When Ba3SrSi2O8 [#164] is calculated with r²SCAN, the m*_DOS (electrons) is 1.3 m0, the effective density of states in the conduction band at 300 K is 3.8e+19 cm^-3, the ΔE to next CB is 0.00 eV, the hole effective mass is 4.4 m0, the m_h* (DOS) is 8.9 m0 and the effective density of states in the valence band at 300 K is 6.7e+20 cm^-3. We ran r2SCAN+U on Ba2MnUO6 [Fm-3m] and found that its C11 is 182 GPa, its C12 is 82.0 GPa and its C44 is 59.2 GPa. When Pd8AlSn2 [#71] is calculated with r²SCAN, the Bader partial charge averaged over Pd sites is -0.42 e, the Bader partial charge averaged over Al sites is 1.73 e and the Bader partial charge averaged over Sn sites is 0.82 e. We ran r2SCAN+rVV10 on P3_121 tellurium (10-10) grown on Fm-3m zirconia (110) and found that its separation work is 0.487 J m⁻², its shortest nearest-neighbour distance across the interface is 2.43 Å and its interface dipole is 0.233 eV.